Calculated properties

YScPt (P$\bar{6}$2m)
functional: r2SCAN meta-GGA
states at the Fermi level per eV per atom of its element (Y 4d): 0.99
states at the Fermi level per eV per atom of its element (Sc 3d): 1.17
states at the Fermi level per eV per atom of its element (Pt 5d): 0.15